Simulation summary

Formula, Symmetry, Case, Theory, Bulk modulus B_0 [GPa], expt.
Sr4Pd2Al3, "C2/m, monoclinic", -, r2SCAN meta-GGA, 34, -
Sr5Ir2Zn5, "C2/m, monoclinic", -, r2SCAN meta-GGA, 33, -
Cu4As, "I4/m, tetragonal", -, r2SCAN meta-GGA, 137, -
C14H12MnN2O4S, P-1, -, r2SCAN+rVV10, 17, -
Sr3Rh7Cu2, "R-3m, rhombohedral", -, r2SCAN meta-GGA, 126, -
Zn2Co3ReAsS7, "P-43m, cubic", -, r2SCAN meta-GGA, 117, -
rhombohedral antimony telluride, "R-3m, rhombohedral", -, "PBE0, Reuss's bound, as under hydrostatic pressure", 10, bulk modulus 44.8 GPa (single crystal)
InGaN2, I-42d, -, r2SCAN meta-GGA, 166, -
Ti2NiAl3, "R-3m, rhombohedral", on the lattice of Hf2NiAl3, GGA-PBEsol, 92, -
La5Mg24, "I-43m, cubic", -, r2SCAN meta-GGA, 35, -
Ba4Bi2Cd2O10(O2), "Cm, monoclinic", -, r2SCAN meta-GGA, 88, -
Mn6Fe3Co2Ni, Cm, -, MEAM (force field), 164, -
NaTbSi2O6, "P-1, triclinic", -, r2SCAN meta-GGA, 77, -
KSm3Ni2Cu6Si6As2, "P-4m2, tetragonal", -, r2SCAN meta-GGA, 70, -
Ca6Zn5Ga, "Cmmm, orthorhombic", -, r2SCAN meta-GGA, 38, -
LiCrGe2O6, R-3, -, r2SCAN+U, 86, -
SrHf2F10, "C2/c, monoclinic", -, r2SCAN meta-GGA, 44, -
Zn4STe3, "P3m1, trigonal", -, GGA-PBEsol, 55, -
BaNiGa, "P2_13, cubic", -, r2SCAN meta-GGA, 50, -
Pr2Cu2Cd, "C2/m, monoclinic", -, r2SCAN meta-GGA, 58, -
Mo2Ta3NbAl2C6, Pm, -, PET-MAD-S 1.6 (machine-learned potential), 236, -
Na2MgSiS4, "I-42m, tetragonal", on the lattice of Na2MgGeS4, GGA-PBEsol, 32, -
TaNb3Mo4, "Pmm2, orthorhombic", -, PET-OMAD-S (machine-learned potential), 211, -
WAu4, "R-3m, rhombohedral", -, GGA-PBEsol, 200, -